DFT results

| Compound | Symmetry | System | Method | Remark | Result |
|---|---|---|---|---|---|
| rhombohedral Cl6CsI | R-3m, #166 | neutral Vac_{I}, 32-atom cell, from the pure elements | GGA-PBEsol | doubtful: the cell's symmetry or starting geometry may have kept it from a lower structure | formation energy 5.54 eV |
| tetragonal BMg3N3 | P4/mmm, #123 | -1% biaxial strain in the (001) plane | mBJ | - | calculated band gap 1.29 eV |
| monoclinic HfIn2MgN4 | P2/m, #10 | - | GGA-PBEsol | - | onset of strong absorption (10 per μm) 2.724 eV; reflectance at 589 nm 29.44 %; extinction coefficient at 589 nm 0.051; refractive index at 193 nm 2.353 |
| rhombohedral ordered In0.25Ga0.5Al0.25Sb | R3m, #160 | - | vdW-DF3-opt1 | - | volume 30.3 Å³/atom |
| orthorhombic MgPuS5Sr2 | Cmc21, #36 | - | r2SCAN meta-GGA | - | sizes of spin moments (with spin-orbit coupling, Pu) 3.81 μB; net spin moment (with spin-orbit coupling) 3.86 μB per formula unit |
| Li2Sc3Zr5N9 | Pm | - | r2SCAN meta-GGA | - | density 5.24 g/cm³; energy above competing phases 96 meV/atom; cohesive energy 6.35 eV/atom; states at Fermi level 0.24 per eV per atom |
| Sr3PdGa3 | C2/m | - | r2SCAN meta-GGA | - | volume 27.6 Å³/atom |
| Y4ZrSb5 | I4/m | - | r²SCAN+rVV10 | - | interband ε2 (3 eV) 12; interband ε2 (5 eV) 9.9 |
| orthorhombic Cu3O5SbSr | P2221, #17 | - | r2SCAN meta-GGA | - | volume 13.9 Å³/atom |
| monoclinic GeMnOTe | P21/m, #11 | - | r2SCAN meta-GGA | - | density 5.88 g/cm³ |
| hexagonal Ca2In3Rh | P63/mmc, #194 | - | r2SCAN meta-GGA | - | field gradient Vzz (In) -12.9 ×10²¹ V/m²; field gradient's asymmetry (In) 0.08; quadrupole coupling size (In) 241 MHz; highest NQR line (In) 40.2 MHz |
| glassy Te65S20Sb15 | - | - | r²SCAN+rVV10 | a learned potential made the glass; this method failed its lab check; its conductivities tend to be low | Allen-Feldman thermal conductivity (600 K) 0.148 W/(m K) |
| monoclinic PaSe6Sr2Tl3 | C2/m, #12 | - | r²SCAN+rVV10 | - | mean Bader charge (Tl) 0.56 e; mean Bader charge (Sr) 1.50 e; mean Bader charge (Pa) 2.15 e; mean Bader charge (Se) -1.14 e |
| monoclinic Gd8O8Pb3 | C2/m, #12 | - | r2SCAN meta-GGA | - | nearest neighbours (Gd–O) 2.20 Å; nearest neighbours (Pb–Gd) 3.33 Å |
| orthorhombic Co5CuPt6 | Cmmm, #65 | - | r2SCAN meta-GGA | - | resistivity times mean free path along worst axis 14.7 ×10⁻¹⁶ Ω m²; spin polarisation of current 70 % |
| MgIr2N6 | Cmmm | - | DFT-LDA | doubtful: it includes the strain energy of another functional's geometry | formation energy 0.71 eV/atom |
| EuTaO4 | P2/c | at 300 K | r2SCAN meta-GGA | - | frequency below which heat is carried (50%) 62 cm-1; frequency below which heat is carried (90%) 250 cm-1 |
| tetragonal ordered W0.5Mo0.5 | P4/nmm, #129 | (100) surface, 6.7 Å film | N12 | - | density of states within about 0.2 eV of the Fermi level 0.884 states/eV per atom |
| trigonal CaGeO6W | P-31c, #163 | - | r²SCAN shifted to the HSE06 gap | - | refractive index at long wavelengths 2.03; electronic permittivity 4.10; refractive index at 589 nm 2.08; birefringence at long wavelengths 0.127; birefringence at 589 nm 0.141; Abbe number 25 |
| 1T-PtS2 | P-3m1, #164 | - | r²SCAN+rVV10 | - | shear modulus 35 GPa; Young's modulus 86 GPa |
| monoclinic C7H4Br2Se | P21/m, #11 | - | HSE06+D3(BJ) | - | calculated band gap 1.73 eV |
| monoclinic NaO6OsPr2 | P21/c, #14 | (11-3) surface, O termination above 2 O | r2SCAN meta-GGA | - | surface energy 1.19 J/m2 |
| Mn6NiPt | P4/mmm | - | r2SCAN meta-GGA | - | volume 13.8 Å³/atom |
| tetragonal OSn | - | H_{i}–H_{i} pair | HSE06 hybrid DFT | - | transition level above valence band (+2/0) 0.08 eV; transition level below conduction band (+2/0) 0.54 eV |